When ferroelectric LiTaO3 in R3c is calculated with DFT-PBEsol, the unit cell volume (hexagonal axes) is 314.9 Å³ and the number of formula units Z is 6.

When Ta3Ru in Immm is calculated with DFT (LDA), the volume of the conventional unit cell (Z = 2) is 129.4 Å³.